Simulation summary

With r2SCAN, we obtain for tetragonal BaRuPF (P4/nmm) a bulk modulus K of 89 GPa. With r2SCAN, we obtain for orthorhombic YIrCu (Imma) an unscreened free-electron (Drude) plasma energy of 3.80 eV, a lowest principal unscreened plasma frequency of 3.62 eV, a lowest bulk plasmon energy of 13.36 eV, a localised surface plasmon Q factor (−ε1/ε2) for 633 nm light of 0.03, a solar absorptance of an opaque sample of 40 % and a fraction of daylight transmitted by a 10-nm-thick film of 19 %. Calculations on rhombohedral CaBiO3 (R3) with r2SCAN yield a ΔE_hull of 20 meV atom⁻¹, an atomization energy per atom of 4.57 eV atom⁻¹, a ρ_calc of 6.60 g/cm^3 and a heat of formation with spin-orbit effects included of -1.901 eV atom⁻¹. With r2SCAN+rVV10, we obtain for orthorhombic Tl3AsS4 (Pnma) an EFG Vzz (As) of 1.44 ×10²¹ V/m², an EFG asymmetry (As) of 0.22, an absolute value of the nuclear quadrupole coupling constant of arsenic of 10.8 MHz and a frequency of the uppermost As NQR line of 5.45 MHz. Calculations on tetragonal La2IrAuC (P4/mmm) with r2SCAN yield a DOS(EF) (with SOC) of 0.42 per eV per atom. Calculations on cubic BaPbFeNbO6 (F-43m) with MGGAC (remark: doubtful) yield a mh* (harmonic average over directions) of 0.715 m_e. With r2SCAN + SOC, we obtain for holes in SrTi2O5 (Cmcm) a Seebeck coefficient S at T = 600 K and doping concentration 1e+18 cm⁻³ of 704 μV K⁻¹, a Seebeck coefficient S at T = 600 K and doping concentration 1e+19 cm⁻³ of 506 μV K⁻¹, a Seebeck coefficient S at T = 600 K and doping concentration 1e+20 cm⁻³ of 308 μV K⁻¹ and a Seebeck coefficient S at T = 600 K and doping concentration 1e+21 cm⁻³ of 125 μV K⁻¹. With r2SCAN+U shifted to the HSE06 gap, we obtain for KSrUCl6 (P-31c) a n(0) of 1.64, a clamped-ion dielectric permittivity ε(∞) of 2.68, a n at 589 nm of 1.67, a long-wavelength birefringence of 0.029, a birefringence at 589 nm of 0.032 and an Abbe no. of 24.